First-principles data

With r²SCAN, we obtain for In5CoGd [P4/mmm, #123] an atomic volume of 22.2 Å³/atom. With r²SCAN+U, we obtain for VPtO4 [Cmmm, #65] an atomic volume of 10.3 Å³/atom. Calculations on Au2Cu2Cd2Pd [Pmm2, #25] (1 + 1 superlattice) with PET-MAD-S 1.6 (machine-learned potential) yield an atomic volume of 17.5 Å³/atom. With MACE-MPA-0 (machine-learned potential), we obtain for AlWNb [Imma, #74] an atomic volume of 16.7 Å³/atom. With r²SCAN, we obtain for GaCuSc [P-6m2, #187] an atomic volume of 16.4 Å³/atom. Calculations on ordered AlAs0.5Sb0.5 [P3m1, #156] (-1.2% biaxial strain in the (10-10) plane) with GGA-PBEsol yield an atomic volume of 25.6 Å³/atom. With r²SCAN+rVV10, we obtain for Na4AlNH4 [P3m1] an atomic volume of 12.5 Å³/atom. Calculations on Ti8CN3 [Cmmm, #65] with r²SCAN yield an atomic volume of 12.5 Å³/atom. Calculations on InAl2BN4 [P-42m] (at 10 GPa) with SCAN yield an atomic volume of 9.8 Å³/atom. Calculations on VSc2MgO6 [P1, #1] with r²SCAN+U yield an atomic volume of 10.8 Å³/atom. Calculations on InCo7 [Fm-3m, #225] with LDA yield an atomic volume of 11.0 Å³/atom. Calculations on NaLi2ZnF6 [C2/c] with r²SCAN yield an atomic volume of 11.5 Å³/atom.